DFT results

[r2SCAN meta-GGA] Y3Ga3Al2O12 (Ia-3d, cubic), temperature: 600: phonon thermal conductivity κ_ph in the direction where it is highest, from the Boltzmann equation with r2SCAN at 600 K = 4.82 W/(m·K), four-phonon (4ph) share of scattering among the phonons responsible for heat transport at 600 K from the Peierls–Boltzmann equation in r2SCAN = 5.1 %, κ-weighted median phonon MFP (r2SCAN, BTE, 600 K) = 47.7 nm, r2SCAN phonon thermal conductivity in the a direction at 600 K from Boltzmann transport theory = 4.82 W/(m·K), κ_ph(600 K) parallel to b from the Peierls–Boltzmann equation at the r²SCAN level = 4.82 W/(m·K), c-axis lattice thermal conductivity at 600 K from the Boltzmann transport equation with r2SCAN = 4.82 W/(m·K)